DFT results

According to r2SCAN, Ca3Pt8Ag in R3m has an EFG tensor eigenvalue V_zz for Ag of -0.56 ×10²¹ V/m² and an Ag quadrupolar asymmetry parameter η_Q of 0.00. According to r2SCAN, Sc4MgPdZn2 in R-3m has an EFG tensor eigenvalue V_zz for Mg of -0.60 ×10²¹ V/m², a Mg quadrupolar asymmetry parameter η_Q of 0.00, a modulus of the magnesium nuclear quadrupole coupling e²Qq/h of 2.88 MHz, a highest-frequency Mg NQR line of 0.865 MHz, an EFG tensor eigenvalue V_zz for Pd of 5.30 ×10²¹ V/m² and a Pd quadrupolar asymmetry parameter η_Q of 0.00. At the r2SCAN+U+rVV10 level, vacancy-ordered double perovskite Rb2MoBr6 shows an EFG tensor eigenvalue V_zz for Rb of 0.53 ×10²¹ V/m², a Rb quadrupolar asymmetry parameter η_Q of 0.00, a modulus of the rubidium nuclear quadrupole coupling e²Qq/h of 1.69 MHz, a highest-frequency Rb NQR line of 0.847 MHz, an EFG tensor eigenvalue V_zz for Mo of 14.9 ×10²¹ V/m² and a Mo quadrupolar asymmetry parameter η_Q of 0.00. According to r2SCAN, Zr6In5Ga in Immm has an EFG tensor eigenvalue V_zz for Ga of -8.87 ×10²¹ V/m², a Ga quadrupolar asymmetry parameter η_Q of 0.21, a modulus of the gallium nuclear quadrupole coupling e²Qq/h of 36.7 MHz and a highest-frequency Ga NQR line of 18.5 MHz. According to r2SCAN, V3Sn in Cmcm has an EFG tensor eigenvalue V_zz for Sn of -2.50 ×10²¹ V/m² and a Sn quadrupolar asymmetry parameter η_Q of 0.51. According to r2SCAN+rVV10, C20H16N14Ni in P-1 has an EFG tensor eigenvalue V_zz for Ni of -1.28 ×10²¹ V/m², a Ni quadrupolar asymmetry parameter η_Q of 0.69, a modulus of the nickel nuclear quadrupole coupling e²Qq/h of 5.01 MHz and a highest-frequency Ni NQR line of 2.70 MHz. At the r2SCAN level, PuFeC2 in P4/nmm shows an EFG tensor eigenvalue V_zz for Fe of 1.66 ×10²¹ V/m² and a Fe quadrupolar asymmetry parameter η_Q of 0.81. According to r2SCAN, BaBeTh2N4 in Cmcm has an EFG tensor eigenvalue V_zz for Ba of 9.59 ×10²¹ V/m², a Ba quadrupolar asymmetry parameter η_Q of 0.85, a modulus of the barium nuclear quadrupole coupling e²Qq/h of 54.7 MHz, a highest-frequency Ba NQR line of 30.5 MHz, an EFG tensor eigenvalue V_zz for Be of -0.95 ×10²¹ V/m² and a Be quadrupolar asymmetry parameter η_Q of 0.22.